Calculated properties

PET-MAD-S 1.6 (machine-learned potential) gives ordered In0.5Ga0.5Sb in P3m1, no. 156 a unit cell volume (4 atoms) of 127.9 Å³ and a volume per atom of 31.99 Å³.
DFT (r2SCAN) predicts that CaWO4 in I4_1/amd, no. 141 has a unit cell volume of 360.7 Å³, a number of formula units Z of 4 and a volume per atom of 15.03 Å³.
hybrid DFT (HSE06) predicts that LuInGa2O6 in P-3m1, no. 164 has a unit cell volume of 117.1 Å³ and a number of atoms in the cell of 10.
MACE-MPA-0 (machine-learned potential) predicts that ordered ZnSn0.5Si0.5O3 in R3, no. 146 has a unit cell volume (hexagonal axes) of 319.2 Å³ and a number of atoms in the cell of 30.
DFT (PBEsol) gives ordered Hf0.5Zr0.25Ti0.25O2 in Pm, no. 6 a unit cell volume (12 atoms) of 132.4 Å³.
DFT (r2SCAN) predicts that Y6CP2Te3 in C2/m, no. 12 has a unit cell volume of 595.2 Å³ and a number of formula units Z of 2.
N12 gives MnSn2 in I4/mcm, no. 140 a unit cell volume of 221.8 Å³, a number of atoms in the cell of 12 and a volume per atom of 18.48 Å³.
DFT (r2SCAN) predicts that V4InB4 in Immm, no. 71 has a unit cell volume of 382.7 Å³ and a number of atoms in the cell of 36.
r2SCAN+rVV10 gives CdSiP2 in I-42d a unit cell volume of 336.8 Å³ and a number of atoms in the cell of 16.
r2SCAN+rVV10 gives YZrI6 in P-1, no. 2 a unit cell volume of 633.6 Å³ and a number of formula units Z of 2.
DFT (r2SCAN) gives Ta2Nb2Ru in C2/m a unit cell volume (10 atoms) of 169.3 Å³ and a volume per atom of 16.93 Å³.
r2SCAN+rVV10 gives Fr2TlBr5 in P4/mmm, no. 123 a unit cell volume of 333.0 Å³ and a number of atoms in the cell of 8.